DFT results

SrAu2O2 [I41/amd] by HSE06 → theoretical energy band gap 2.22 eV
face-centered cubic Pt(110) on B2 TlCl(110), coincidence cell 2 by r2SCAN+rVV10 with HSE06 band edges (remark: this method failed a lab check: a barrier's change between two metals on one substrate) → electron injection barrier 0.824 eV, hole injection barrier 1.44 eV
SrBiCr2O6 [P1, #1] by r2SCAN+U → stiffness matrix element C44 92.6 GPa, stiffness matrix element C55 92.2 GPa, stiffness matrix element C66 74.2 GPa, stiffness matrix element C14 0.1 GPa, stiffness matrix element C15 17.1 GPa, stiffness matrix element C16 12.5 GPa
Cs3WH7 [Fmm2, #42] by r²SCAN → formation energy -0.19 eV atom⁻¹